Calculated properties

[r2SCAN] monoclinic Ba2CaCu3F14 (barium calcium copper fluoride) (C2/c): stiffness coefficient c46 = -0.6 GPa
[r2SCAN] tetragonal intermetallic LaIr4Zn8 (I4/mmm): stiffness coefficient c11 = 259 GPa, stiffness coefficient c12 = 54.9 GPa, stiffness coefficient c13 = 97.4 GPa, stiffness coefficient c33 = 276 GPa, stiffness coefficient c44 = 66.4 GPa, stiffness coefficient c66 = 19.7 GPa
[r2SCAN] cubic intermetallic MoCoGa (F-43m): stiffness coefficient c11 = 333 GPa, stiffness coefficient c12 = 136 GPa, stiffness coefficient c44 = 97.6 GPa
[r2SCAN+rVV10] triclinic C10H15N3O8 (P1): stiffness coefficient c11 = 41.0 GPa, stiffness coefficient c12 = 31.8 GPa, stiffness coefficient c13 = 20.9 GPa, stiffness coefficient c22 = 72.5 GPa, stiffness coefficient c23 = 23.8 GPa, stiffness coefficient c33 = 32.8 GPa
[r2SCAN+rVV10 and r2SCAN] monoclinic NbIrSe4 (niobium iridium selenide) (Cm): stiffness coefficient c44 = 45.4 GPa, stiffness coefficient c55 = 15.4 GPa, stiffness coefficient c66 = 25.3 GPa, stiffness coefficient c15 = -0.5 GPa, stiffness coefficient c25 = -9.6 GPa, stiffness coefficient c35 = -37.8 GPa
[r2SCAN+rVV10] C23H27BrO4 (P1): stiffness coefficient c45 = 0.3 GPa, stiffness coefficient c46 = 4.7 GPa, stiffness coefficient c56 = 1.3 GPa
[r2SCAN+rVV10] hexagonal ordered W0.25Mo0.75Se0.5S1.5 (P-6m2): stiffness coefficient c11 = 226 GPa, stiffness coefficient c12 = 55.7 GPa, stiffness coefficient c13 = 10.6 GPa, stiffness coefficient c33 = 49.1 GPa, stiffness coefficient c44 = 15.6 GPa
[r2SCAN+U] Ca3Mn2Si4O14 (C2/c): stiffness coefficient c44 = 16.6 GPa, stiffness coefficient c55 = 63.8 GPa, stiffness coefficient c66 = 36.4 GPa, stiffness coefficient c15 = 0.7 GPa, stiffness coefficient c25 = 17.8 GPa, stiffness coefficient c35 = 5.5 GPa
[r2SCAN] monoclinic WNa2Te4O12 (C2/c): stiffness coefficient c44 = 23.6 GPa, stiffness coefficient c55 = 20.6 GPa, stiffness coefficient c66 = 28.0 GPa, stiffness coefficient c15 = 0.3 GPa, stiffness coefficient c25 = -9.7 GPa, stiffness coefficient c35 = 9.3 GPa
[r2SCAN] low-temperature argyrodite Li6PS5I: stiffness coefficient c44 = 15.0 GPa, stiffness coefficient c55 = 14.3 GPa, stiffness coefficient c66 = 14.0 GPa, stiffness coefficient c15 = 0.7 GPa, stiffness coefficient c25 = 0.4 GPa, stiffness coefficient c35 = 0.6 GPa
[r2SCAN] Ta2Ni3Ru3 (Pmmm): stiffness coefficient c11 = 397 GPa, stiffness coefficient c12 = 182 GPa, stiffness coefficient c13 = 236 GPa, stiffness coefficient c22 = 377 GPa, stiffness coefficient c23 = 211 GPa, stiffness coefficient c33 = 375 GPa
[r2SCAN] monoclinic YSiF7 (P2_1): stiffness coefficient c44 = 41.3 GPa, stiffness coefficient c55 = 41.3 GPa, stiffness coefficient c66 = 88.8 GPa, stiffness coefficient c15 = 11.5 GPa, stiffness coefficient c25 = 15.7 GPa, stiffness coefficient c35 = -5.5 GPa
[r2SCAN] half-Heusler RuVSb (F-43m): stiffness coefficient c11 = 256 GPa, stiffness coefficient c12 = 136 GPa, stiffness coefficient c44 = 50.3 GPa
[r2SCAN+U] Cu2NiF9 (C2): stiffness coefficient c44 = 68.1 GPa, stiffness coefficient c55 = 89.4 GPa, stiffness coefficient c66 = 49.1 GPa, stiffness coefficient c15 = 33.5 GPa, stiffness coefficient c25 = -41.8 GPa, stiffness coefficient c35 = -2.3 GPa
[r2SCAN+rVV10] tetragonal ThSbTe (P4/nmm): stiffness coefficient c11 = 109 GPa, stiffness coefficient c12 = 66.8 GPa, stiffness coefficient c13 = 51.0 GPa, stiffness coefficient c33 = 128 GPa, stiffness coefficient c44 = 37.7 GPa, stiffness coefficient c66 = 52.8 GPa
[r2SCAN+rVV10] C4H3O2N2I (P21): stiffness coefficient c44 = 7.5 GPa, stiffness coefficient c55 = 3.7 GPa, stiffness coefficient c66 = 20.1 GPa, stiffness coefficient c15 = 0.1 GPa, stiffness coefficient c25 = 1.6 GPa, stiffness coefficient c35 = 0.7 GPa
[r2SCAN] trigonal Sn2Ti4CO (P-3m1): stiffness coefficient c11 = 224 GPa, stiffness coefficient c12 = 106 GPa, stiffness coefficient c13 = 85.3 GPa, stiffness coefficient c33 = 261 GPa, stiffness coefficient c44 = 88.7 GPa, stiffness coefficient c14 = 6.7 GPa
[r2SCAN] cubic Mn6NiGaN2 (manganese nickel gallium nitride) (Fm-3m): stiffness coefficient c11 = 291 GPa, stiffness coefficient c12 = 75.2 GPa, stiffness coefficient c44 = 85.2 GPa
[r2SCAN] orthorhombic intermetallic La2Pt4Al5 (Fmmm): stiffness coefficient c11 = 199 GPa, stiffness coefficient c12 = 80.8 GPa, stiffness coefficient c13 = 102 GPa, stiffness coefficient c22 = 160 GPa, stiffness coefficient c23 = 101 GPa, stiffness coefficient c33 = 200 GPa
[r2SCAN] monoclinic La2C2Se (C2/c): stiffness coefficient c46 = -20.6 GPa
[r2SCAN] orthorhombic intermetallic Zr2Sn (Pnma): stiffness coefficient c44 = 64.2 GPa, stiffness coefficient c55 = 37.0 GPa, stiffness coefficient c66 = 67.9 GPa
[r2SCAN] orthorhombic La2Pt3Ge (lanthanum platinum germanide) (Pmm2): stiffness coefficient c11 = 111 GPa, stiffness coefficient c12 = 82.7 GPa, stiffness coefficient c13 = 69.2 GPa, stiffness coefficient c22 = 170 GPa, stiffness coefficient c23 = 136 GPa, stiffness coefficient c33 = 182 GPa
[r2SCAN+rVV10] cubic sodium selenoantimonate: stiffness coefficient c11 = 39.4 GPa, stiffness coefficient c12 = 16.6 GPa, stiffness coefficient c44 = 4.3 GPa
[r2SCAN+rVV10] monoclinic C8H6AgN3 (P2_1/c): stiffness coefficient c44 = 18.3 GPa, stiffness coefficient c55 = 3.4 GPa, stiffness coefficient c66 = 4.3 GPa, stiffness coefficient c15 = 0.4 GPa, stiffness coefficient c25 = -1.7 GPa, stiffness coefficient c35 = 0.6 GPa
[r2SCAN+rVV10] monoclinic gallium tribromide (P2_1/c): stiffness coefficient c11 = 20.7 GPa, stiffness coefficient c12 = 5.4 GPa, stiffness coefficient c13 = 5.8 GPa, stiffness coefficient c22 = 13.7 GPa, stiffness coefficient c23 = 8.0 GPa, stiffness coefficient c33 = 16.2 GPa
[r2SCAN] rhombohedral SrBi2PdO6 (strontium bismuth palladium oxide) (R3) (remark: elastically unstable): stiffness coefficient c15 = -37.7 GPa
[r2SCAN] monoclinic Cu2MgIn2S5 (copper magnesium indium sulfide) (Cm): stiffness coefficient c44 = 32.4 GPa, stiffness coefficient c55 = 32.0 GPa, stiffness coefficient c66 = 15.9 GPa, stiffness coefficient c15 = -3.4 GPa, stiffness coefficient c25 = -6.2 GPa, stiffness coefficient c35 = 10.6 GPa
[r2SCAN+U] o-lutetium manganite: stiffness coefficient c44 = 71.4 GPa, stiffness coefficient c55 = 80.4 GPa, stiffness coefficient c66 = 101 GPa
[r2SCAN+rVV10] guanajuatite (bismuth selenide): stiffness coefficient c11 = 33.2 GPa, stiffness coefficient c12 = 19.4 GPa, stiffness coefficient c13 = 17.7 GPa, stiffness coefficient c22 = 78.5 GPa, stiffness coefficient c23 = 26.5 GPa, stiffness coefficient c33 = 61.7 GPa
[r2SCAN+rVV10] orthorhombic Ag2SrGeSe4 (I222): stiffness coefficient c44 = 16.4 GPa, stiffness coefficient c55 = 17.3 GPa, stiffness coefficient c66 = 18.8 GPa
[r2SCAN] orthorhombic intermetallic Sc6Zn5Sn (Cmmm): stiffness coefficient c44 = 71.0 GPa, stiffness coefficient c55 = 75.7 GPa, stiffness coefficient c66 = 17.6 GPa
[r2SCAN] orthorhombic Pt2B (platinum boride) (Pnnm): stiffness coefficient c11 = 286 GPa, stiffness coefficient c12 = 226 GPa, stiffness coefficient c13 = 210 GPa, stiffness coefficient c22 = 300 GPa, stiffness coefficient c23 = 184 GPa, stiffness coefficient c33 = 341 GPa